crystal	symmetry	system	functional	result
AgSO4·H2O	P-1	-	r²SCAN+rVV10	average volume per atom 10.8 Å3/atom
CsVSeS2	P-1	-	r²SCAN+rVV10	EFG V_zz (Cs) -5.29 ×10²¹ V/m²; asymmetry parameter of the electric field gradient at Cs 0.84; magnitude of C_Q(Cs) 0.438 MHz; highest ν_NQR(Cs) 0.087 MHz; EFG V_zz (V) -5.13 ×10²¹ V/m²; asymmetry parameter of the electric field gradient at V 0.30
Ac2O2Te	I4/mmm	-	HSE06 hybrid DFT	calculated band gap 2.94 eV
LiNbO3-type zinc metastannate	R3c	Cr_Sn	r²SCAN with HSE06 band edges	zero-phonon line for electron capture in charge state +1 1.68 eV; Franck-Condon shift d_FC for capture of an electron by a center of charge +1 0.75 eV; average phonon energy for electron capture in charge state +1 75 meV; lower-bound estimate of the Huang–Rhys parameter S for electron trapping in charge state +1 10.1; classical barrier for nonradiative electron capture in the +1 charge state 0.28 eV; luminescence band maximum for radiative capture of an electron by the defect with charge +1 0.92 eV
Zr3IrAl3Si2	P-62m	-	r2SCAN meta-GGA	interband ε_2 at 3 eV 17; interband ε_2 at 5 eV 9.8
KCu2TcBr8	P-1	-	r²SCAN+rVV10 shifted to the HSE06 gap	n(0) 2.49; electronic part of the relative permittivity (ε_el) 6.22; index of refraction at 589 nm 2.16; Δn (long-wavelength limit) 0.419; optical birefringence at 589 nm 0.722; energy at which direct absorption first reaches 1 per micrometre 0.91 eV
MnCu3Al4	R-3m	-	r2SCAN meta-GGA	heat of formation -0.17 eV per atom
iron digermanide	P4_2/mnm	-	DFT (PBEsol)	a 5.792 Å; c-axis lattice parameter 2.912 Å